{"compound": "monoclinic magnesium molybdenum nitride (Mg3MoN4)", "space_group": "C2/m, #12", "method": "r2SCAN meta-GGA", "mass per unit volume [g/cm^3]": 4.48, "cohesive energy of the solid [eV atom⁻¹]": 4.61}
{"compound": "amorphous ZnO-In2O3-WO3 (17.5 mol% WO3 and 9.3 mol% In2O3, balance ZnO)", "method": "r2SCAN+rVV10", "remark": "a learned potential made the glass", "mass density ρm [g/cm^3]": 6.232, "tensile modulus [GPa]": 76.820, "cation coordination number (mean)": 4.659, "mean bond distance [Å]": 1.999, "formation energy [eV atom⁻¹]": -1.781}
{"compound": "tetragonal cerium manganese germanide (CeMn2Ge2)", "space_group": "I4/mmm, #139", "method": "r2SCAN meta-GGA", "mass per unit volume [g/cm^3]": 6.90}
{"compound": "orthorhombic lithium tantalum niobium nitride (LiTaNb2N4)", "space_group": "Pnnm, #58", "method": "r2SCAN meta-GGA", "mass per unit volume [g/cm^3]": 8.79, "formation energy ΔEcp relative to the most competing phases [meV atom⁻¹]": -28, "cohesive energy of the solid [eV atom⁻¹]": 6.57, "density of states at the Fermi level [per eV per atom]": 0.04}
{"compound": "CuCd2AlTe4", "space_group": "I-42m", "method": "r2SCAN+rVV10", "mass per unit volume [g/cm^3]": 5.60, "formation energy ΔEcp relative to the most competing phases [meV atom⁻¹]": 14, "cohesive energy of the solid [eV atom⁻¹]": 3.01}
{"compound": "rhombohedral bismuth tin sulfide (Bi2SnS4)", "space_group": "R-3m, #166", "method": "r2SCAN meta-GGA", "mass per unit volume [g/cm^3]": 5.94, "formation energy ΔEcp relative to the most competing phases [meV atom⁻¹]": 45, "cohesive energy of the solid [eV atom⁻¹]": 3.21}
{"compound": "tetragonal cesium iridium oxide (Cs3IrO4)", "space_group": "I4/mmm, #139", "method": "r2SCAN meta-GGA", "mass per unit volume [g/cm^3]": 5.94, "formation energy ΔEcp relative to the most competing phases [meV atom⁻¹]": -49, "cohesive energy of the solid [eV atom⁻¹]": 3.93}
{"compound": "tetragonal S5Si2", "space_group": "I4_1/acd, #142", "method": "r2SCAN+rVV10", "mass per unit volume [g/cm^3]": 1.98, "formation energy ΔEcp relative to the most competing phases [meV atom⁻¹]": 76, "cohesive energy of the solid [eV atom⁻¹]": 4.14}
{"compound": "SrCa3Hf4Sb8", "space_group": "R-3m", "method": "r2SCAN meta-GGA", "mass per unit volume [g/cm^3]": 6.892, "mean distance to the closest neighbouring atom [Å]": 2.990, "lattice parameter a [Å]": 8.456, "c-axis lattice parameter [Å]": 22.13, "mean bond length at the Ca site for 6-fold coordination [Å]": 3.187, "mean bond length at the Sr site for 6-fold coordination [Å]": 3.220}
{"compound": "orthorhombic protactinium vanadium boride (PaVB4)", "space_group": "Cmmm, #65", "method": "r2SCAN meta-GGA", "mass per unit volume [g/cm^3]": 8.76, "formation energy ΔEcp relative to the most competing phases [meV atom⁻¹]": -34, "cohesive energy of the solid [eV atom⁻¹]": 6.72, "density of states at the Fermi level [per eV per atom]": 0.35}
{"compound": "rhombohedral calcium zirconium nitride (CaZrN2)", "space_group": "R-3m, #166", "method": "r2SCAN meta-GGA", "mass per unit volume [g/cm^3]": 4.98, "formation energy ΔEcp relative to the most competing phases [meV atom⁻¹]": -159, "cohesive energy of the solid [eV atom⁻¹]": 6.10}
{"compound": "amorphous Si55Al45 oxynitride with 40% N", "method": "r2SCAN+rVV10", "remark": "a learned potential made the glass", "mass density ρm [g/cm^3]": 2.942, "tensile modulus [GPa]": 163.960, "cation coordination number (mean)": 4.197, "mean bond distance [Å]": 1.764, "formation energy [eV atom⁻¹]": -2.238}
{"compound": "monoclinic intermetallic ScRhIr2Au2", "space_group": "C2/m, #12", "method": "r2SCAN meta-GGA", "mass per unit volume [g/cm^3]": 16.18, "cohesive energy of the solid [eV atom⁻¹]": 5.50, "density of states at the Fermi level [per eV per atom]": 0.667}
{"compound": "orthorhombic neodymium ruthenium oxide (NdRu2O5)", "space_group": "Pbam, #55", "method": "r2SCAN meta-GGA", "mass per unit volume [g/cm^3]": 7.30, "formation energy ΔEcp relative to the most competing phases [meV atom⁻¹]": 96, "density of states at the Fermi level [per eV per atom]": 0.30}
{"compound": "amorphous Si0.69Y0.31O1.12N0.48", "method": "a learned potential", "ρ_mass [g/cm^3]": 3.495, "atomic number density ρ0 [atoms/nm³]": 76.507, "mean coordination number (CN) of cations": 4.765}
{"compound": "orthorhombic titanium aluminum carbide (Ti4AlC2)", "space_group": "Cmcm, #63", "method": "GGA-PBEsol", "mass per unit volume [g/cm^3]": 4.45, "formation energy ΔEcp relative to the most competing phases [meV atom⁻¹]": 83, "density of states at the Fermi level [per eV per atom]": 0.53}
{"compound": "orthorhombic intermetallic Zr8Co3Pd", "space_group": "C222, #21", "method": "r2SCAN meta-GGA", "mass per unit volume [g/cm^3]": 7.39}
{"compound": "rhombohedral lithium calcium silver iodide (LiCa2AgI6)", "space_group": "R3, #146", "method": "r2SCAN meta-GGA", "mass per unit volume [g/cm^3]": 4.372, "mean distance to the closest neighbouring atom [Å]": 3.023, "lattice parameter a [Å]": 7.692, "c-axis lattice parameter [Å]": 21.27, "average distance from the I site to its 4 nearest neighbors [Å]": 3.103}
{"compound": "Mg2Mn3O8", "space_group": "C2/m", "method": "r2SCAN+U", "mass per unit volume [g/cm^3]": 4.31, "formation energy ΔEcp relative to the most competing phases [meV atom⁻¹]": 6}
{"compound": "2H-S2Ta", "space_group": "P6_3/mmc, #194", "system": "spin polarisation off", "method": "r2SCAN+rVV10", "mass per unit volume [g/cm^3]": 6.88, "cohesive energy of the solid [eV atom⁻¹]": 6.03, "density of states at the Fermi level [per eV per atom]": 0.782, "expt.": "S2Ta (hexagonal, P63/mmc): density 6.86 g/cm³; S2Ta (phase not stated): cohesive energy 5.87 eV per atom"}
{"compound": "orthorhombic zinc aluminum sulfide (ZnAl2S4)", "space_group": "Cmc2_1, #36", "method": "r2SCAN meta-GGA", "mass per unit volume [g/cm^3]": 2.53, "formation energy ΔEcp relative to the most competing phases [meV atom⁻¹]": 92, "cohesive energy of the solid [eV atom⁻¹]": 4.04, "expt.": "ZnAl2S4 (wurtzite, P63mc): density 2.727 g/cm³ (calculated from lattice parameters)"}
{"compound": "cubic intermetallic NaHg7", "space_group": "Fm-3m, #225", "method": "r2SCAN meta-GGA", "mass per unit volume [g/cm^3]": 11.46, "formation energy ΔEcp relative to the most competing phases [meV atom⁻¹]": 14, "cohesive energy of the solid [eV atom⁻¹]": 0.64, "density of states at the Fermi level [per eV per atom]": 0.22}
{"compound": "amorphous Ga2O3-doped TiO2 (8.7 mol% Ga2O3)", "method": "r2SCAN+rVV10", "remark": "a learned potential made the glass", "mass density ρm [g/cm^3]": 4.120, "tensile modulus [GPa]": 127.451, "cation coordination number (mean)": 5.512, "mean bond distance [Å]": 1.933, "formation energy [eV atom⁻¹]": -3.104}
{"compound": "orthorhombic Ge2Si2Ti5", "space_group": "Cmce, #64", "method": "r2SCAN meta-GGA", "remark": "elastically unstable", "mass per unit volume [g/cm^3]": 5.13}